First-principles data

r²SCAN gives tetragonal cesium tetraperoxotantalate(V) (Cs₃Ta(O₂)₄) (space group I-42m, No. 121) a shortest O–O distance of 1.49 angstrom, a d_NN(Ta–O) of 2.00 angstrom and a d_NN(Cs–O) of 2.98 angstrom.
r²SCAN gives C14 CrBe₂ a shortest Be–Be distance of 2.13 angstrom and a d_NN(Cr–Be) of 2.52 angstrom.
r2SCAN+rVV10 gives monoclinic dicesium uranyl tetrabromide (Cs₂UO₂Br₄) (space group P2₁/c, No. 14) a d_NN(U–O) of 1.78 angstrom, a d_NN(U–Br) of 2.82 angstrom and a d_NN(Cs–O) of 3.22 angstrom.
r²SCAN gives PdCrS2 (space group P63/mmc) a d_NN(Pd–S) of 2.28 angstrom and a d_NN(Cr–S) of 2.33 angstrom.
r2SCAN+U gives triclinic Mg₃Mn₅O₄(BO₃)₄ (space group P1, No. 1) a d_NN(B–O) of 1.34 angstrom, a d_NN(Mn–O) of 1.88 angstrom and a d_NN(Mg–O) of 2.00 angstrom.
r²SCAN predicts that tetragonal HfIrAu (space group I4mm, No. 107) has a d_NN(Hf–Ir) of 2.74 angstrom and a d_NN(Ir–Au) of 2.84 angstrom.
r²SCAN predicts that cubic Ba₂PtHfO₆ (space group Fm-3m, No. 225) has a d_NN(Pt–O) of 2.03 angstrom, a d_NN(Hf–O) of 2.07 angstrom and a d_NN(Ba–O) of 2.89 angstrom.
r2SCAN+rVV10 gives Pd4Te3Br4 (space group P-1) a d_NN(Pd–Br) of 2.52 angstrom and a d_NN(Pd–Te) of 2.53 angstrom.
r²SCAN gives hexagonal Sr₂Zn₂GeSi (space group P-6m2, No. 187) a d_NN(Zn–Ge) of 2.49 angstrom, a d_NN(Zn–Si) of 2.49 angstrom and a d_NN(Sr–Zn) of 3.35 angstrom.
r²SCAN gives orthorhombic VFeSi (space group Amm2, No. 38) a d_NN(Fe–Si) of 2.29 angstrom and a d_NN(V–Si) of 2.48 angstrom.
r²SCAN predicts that rhombohedral Na₄U₃RuN₈ (space group R-3m, No. 166) has a d_NN(U–N) of 2.18 angstrom, a d_NN(Ru–N) of 2.28 angstrom and a d_NN(Na–N) of 2.55 angstrom.
r²SCAN gives monoclinic ScZn₁₁Ge (space group C2/m, No. 12) a shortest Zn–Zn distance of 2.51 angstrom, a d_NN(Zn–Ge) of 2.59 angstrom and a d_NN(Sc–Zn) of 3.07 angstrom.
r²SCAN predicts that YIrCuGe2 (space group I-4m2) has a d_NN(Cu–Ge) of 2.44 angstrom, a d_NN(Ir–Ge) of 2.44 angstrom and a d_NN(Y–Ge) of 3.16 angstrom.
r²SCAN predicts that monoclinic BiCdS₂Br (space group C2/m, No. 12) has a d_NN(Bi–S) of 2.60 angstrom, a d_NN(Cd–S) of 2.61 angstrom and a d_NN(Cd–Br) of 2.80 angstrom.
r²SCAN predicts that Mg5Pt6In (space group Immm) has a d_NN(Mg–Pt) of 2.72 angstrom and a d_NN(Pt–In) of 2.78 angstrom.
r²SCAN predicts that NaBr2F8 (space group I422) has a d_NN(Br–F) of 1.88 angstrom and a d_NN(Na–F) of 2.46 angstrom.
r²SCAN predicts that Hf2IrAl8 (space group P4/mmm) has a d_NN(Ir–Al) of 2.49 angstrom, a shortest Al–Al distance of 2.75 angstrom and a d_NN(Hf–Al) of 2.88 angstrom.
r²SCAN gives orthorhombic SrPt₃Al₅ (space group Cmcm, No. 63) a d_NN(Pt–Al) of 2.45 angstrom and a d_NN(Sr–Pt) of 3.45 angstrom.
r²SCAN predicts that cubic ErTl (space group Pm-3m, No. 221) has a d_NN(Er–Tl) of 3.24 angstrom.
r²SCAN gives tetragonal Sr₂Ni₃RhSb₄ (space group P-4m2, No. 115) a d_NN(Ni–Sb) of 2.57 angstrom, a d_NN(Rh–Sb) of 2.62 angstrom and a d_NN(Sr–Ni) of 3.38 angstrom.
r2SCAN+rVV10 gives tetragonal CaLaBiO (space group P4/nmm, No. 129) a d_NN(Ca–O) of 2.31 angstrom, a d_NN(La–O) of 2.49 angstrom and a d_NN(Ca–Bi) of 3.25 angstrom.
r²SCAN predicts that LiAgGeF6 (space group P-31c) has a d_NN(Ge–F) of 1.81 angstrom, a d_NN(Li–F) of 2.01 angstrom and a d_NN(Ag–F) of 2.46 angstrom.
r²SCAN predicts that trigonal BaAlRuO₆ (space group P312, No. 149) has a d_NN(Ru–O) of 1.88 angstrom, a d_NN(Al–O) of 1.89 angstrom and a d_NN(Ba–O) of 2.71 angstrom.
r²SCAN predicts that hexagonal Zr₅Ti (space group P-62m, No. 189) has a shortest Zr–Zr distance of 3.06 angstrom and a d_NN(Zr–Ti) of 3.08 angstrom.